Computed values

Crystal	Symmetry	System	Method	Remark	Result
LaFe2SnO6	P1	-	r2SCAN+U shifted to the HSE06 gap	-	theoretical absorption threshold measured from the band-gap energy 1.40 eV; direct absorption edge (α = 10 μm⁻¹) 3.45 eV; optical absorption coefficient for vertical transitions at a wavelength of 589 nm 0.00 per μm; photovoltaic efficiency limit of a 0.5 μm film from direct optical transitions 2.1 %
TlTaF6	R-3	-	DFT-HSE06	doubtful	hole eff. mass (directional harmonic avg.) 1.118 m_0
As2Se2S	Pnma	(100) surface	band alignment in G0W0 (on r2SCAN's bands)	-	surface ionisation potential of the most stable crystal face from one-shot GW 5.82 eV; surface electron affinity from one-shot GW 4.73 eV
GeSiN2S	C2	-	r2SCAN+rVV10	-	cell volume per atom 14.6 Å³/atom
PbSb2O6-type calcium metaantimonate (10-10) surface	-	outermost layer half a plane of CaO2, subsurface Sb, from the bulk band edges	DFT-r2SCAN	-	surface electron affinity 3.93 eV
ordered W1.5Mo0.5TaAl	Pm	-	DFT-HSE06	-	theoretical bandgap energy 0.00 eV
Li2CoSnS4	I-42m	-	PET-OMat-S (machine-learned potential)	-	elastic stiffness constant C44 24.09 GPa; polycrystalline Poisson's ratio ν (Hill average) 0.305; longitudinal wave velocity of the polycrystalline aggregate 4.804 km/s; vt (polycrystal) 2.546 km/s; Debye temperature (elastic) 307.1 K
GaAg2LaGe	P4/nmm	-	DFT-r2SCAN	-	Drude plasma energy ħΩ_p 4.62 eV; Fermi-surface rms average of vF 6.90 ×10⁵ m/s; ρ0λ product 16.8 ×10⁻¹⁶ Ω m²; lowest free-carrier plasma energy 3.98 eV; maximum plasma frequency 4.91 eV; best-axis ρλ 14.5 ×10⁻¹⁶ Ω m²
TaPaBaS6	P-31c	-	r2SCAN+rVV10	-	principal component of the electric field gradient at the tantalum site -11.2 ×10²¹ V/m²; EFG asymmetry (Ta) 0.00; magnitude of e²qQ/h at the Ta site 862 MHz; max. NQR freq. (Ta) 185 MHz; principal component of the electric field gradient at the sulfur site 2.84 ×10²¹ V/m²; EFG asymmetry (S) 0.89
PtSeS	R-3m	-	r2SCAN+rVV10	-	G 24.1 GPa; Young's modulus (Y) 61.1 GPa; ν 0.27; crystal density 8.10 g/cm3; B 27.0 GPa; universal anisotropy index A^U 6.2
SnCrAgCl6	P312	-	r2SCAN+U+rVV10	-	principal component of the electric field gradient at the tin site -0.60 ×10²¹ V/m²; EFG asymmetry (Sn) 0.00; principal component of the electric field gradient at the chlorine site 12.6 ×10²¹ V/m²; EFG asymmetry (Cl) 0.78; magnitude of e²qQ/h at the Cl site 25.0 MHz; max. NQR freq. (Cl) 13.7 MHz
α-Cu2BaSe2	-	+3% biaxial strain in the (001) plane, other dimensions held	DFT-r2SCAN	-	median energy of optical transitions 4.160 eV; total energy per atom referenced to zero strain 15.40 meV/atom; ⟨σ∥⟩ (tension positive) 3.628 GPa